tetragonal Sb2RuFeO6 (space group P4/mmm) was studied in PBEsol, where its cell volume V (Z = 1) equals 115.9 Å³ and its volume per atom equals 11.59 Å³.

Within HSE06, rhombohedral In7P5Sb2 (space group R3m) is found to have a unit cell volume (hexagonal axes) of 1183 Å³ and a number of formula units Z of 3.

Within HSE06, trigonal K4Hf5O12 (space group P-3m1) is found to have a conventional cell volume of 302.0 Å³, a number of formula units Z of 1 and a volume per atom of 14.38 Å³.

TiSe (space group Pnma) was studied in PBEsol, where its volume of the unit cell (Z = 4) equals 134.6 Å³ and its volume per atom equals 16.83 Å³.

tetragonal Sr3Fe2Nb4O11 (space group P4/mmm) was studied in r2SCAN, where its volume of the unit cell equals 257.2 Å³ and its number of formula units Z equals 1.

Within SCAN, Pt (platinum) is found to have a cell volume of 59.13 Å³ and a number of atoms in the cell of 4.

Within r2SCAN, orthorhombic Pt5Ag (space group Cmmm) is found to have a unit cell volume of 186.1 Å³, a number of atoms in the cell of 12 and a volume per atom of 15.51 Å³.

Hg5Se2Te3 (space group C2) was studied in Stillinger-Weber (force field), where its unit cell volume equals 627.5 Å³ and its number of atoms in the cell equals 20.

tetragonal AuInSb (space group P4/nmm) was studied in MACE-MPA-0 (machine-learned potential), where its unit cell volume (6 atoms) equals 155.6 Å³.

Sc3CuAu (space group P2/m) was studied in HSE06, where its cell volume V equals 210.7 Å³ and its number of atoms in the cell equals 10.

Within PBE0, orthorhombic CePt (space group Cmcm) is found to have a unit cell volume (8 atoms) of 197.0 Å³ and a volume per atom of 24.63 Å³.

tetragonal LuZrN2 (space group P4/mmm) was studied in r2SCAN+rVV10, where its cell volume (4 atoms) equals 50.06 Å³.

orthorhombic Cu5InO4 (space group I222) was studied in r2SCAN, where its cell volume (Z = 4) equals 546.8 Å³.

Within HSE06, orthorhombic AlRhPdZn (space group Imm2) is found to have a unit cell volume of 108.8 Å³, a number of atoms in the cell of 8 and a volume per atom of 13.60 Å³.

Within r2SCAN, cubic PtAg2 (space group Fm-3m) is found to have a cell volume V of 239.6 Å³ and a number of formula units Z of 4.

hexagonal SiSn (space group P-6m2) was studied in r2SCAN, where its cell volume equals 108.6 Å³ and its number of atoms in the cell equals 4.

trigonal TaNbC2 (space group P321) was studied in PBEsol, where its conventional cell volume equals 142.8 Å³ and its number of formula units Z equals 3.

Within r2SCAN+D3(BJ), triclinic AgC2SeSO6F6 (space group P1) is found to have a cell volume of 240.2 Å³, a number of formula units Z of 1 and a volume per atom of 14.13 Å³.

Within HSEsol, hexagonal Zr3Sn (space group P6_3/mmc) is found to have a volume of the unit cell of 172.9 Å³ and a number of formula units Z of 2.

Within SevenNet-l3i5 (machine-learned potential), tetragonal Pb2SnZrO6 (space group P4/mmm) is found to have a cell volume V (10 atoms) of 144.9 Å³ and a volume per atom of 14.49 Å³.

tetragonal BaIr (space group P4/nmm) was studied in PBE, where its cell volume V (4 atoms) equals 125.6 Å³.

Sc3Pd2CuAl3 (space group P-62m) was studied in r2SCAN, where its unit-cell volume equals 153.8 Å³, its number of atoms in the cell equals 9 and its volume per atom equals 17.09 Å³.

Within r2SCAN, CaTiF6 (space group R-3) is found to have a unit-cell volume (hexagonal axes, Z = 3) of 407.3 Å³.

tetragonal YCo2Ge2 (space group I4/mmm) was studied in PBEsol, where its volume of the unit cell equals 152.6 Å³ and its number of atoms in the cell equals 10.

BaIn2P2 (space group P21/m) was studied in r2SCAN, where its unit cell volume equals 555.0 Å³ and its number of formula units Z equals 4.

Within PET-OMat-S (machine-learned potential), orthorhombic GdRu2GeC (space group Cmcm) is found to have a unit-cell volume (Z = 4) of 319.5 Å³.

B2 ScPt (space group Pm-3m) was studied in revTPSS, where its unit cell volume (2 atoms) equals 34.92 Å³.

orthorhombic ZnSiO3 (zinc metasilicate) (space group Amm2) was studied in PBE0+SOC, where its unit cell volume (10 atoms) equals 130.6 Å³.

monoclinic AgRuF7 (space group P2_1/c) was studied in r2SCAN, where its volume of the conventional unit cell equals 516.6 Å³ and its number of atoms in the cell equals 36.

Within PBE, MoAl2 (space group P4/mmm) is found to have a cell volume (3 atoms) of 57.82 Å³.

Within PET-OMAD-S (machine-learned potential), trigonal PbSnSSe (space group P3m1) is found to have a cell volume of 106.2 Å³ and a number of atoms in the cell of 4.

rhombohedral BaTiO3 (space group R3m) was studied in r2SCAN, where its conventional cell volume (hexagonal axes) equals 195.4 Å³, its number of formula units Z equals 3 and its volume per atom equals 13.03 Å³.